First-principles data

1. Ca1 Ge1 [Cmcm]: r²SCAN stiffness coefficient c11 104 GPa, stiffness coefficient c12 25.1 GPa, stiffness coefficient c13 26.7 GPa, stiffness coefficient c22 96.6 GPa, stiffness coefficient c23 27.5 GPa, stiffness coefficient c33 105 GPa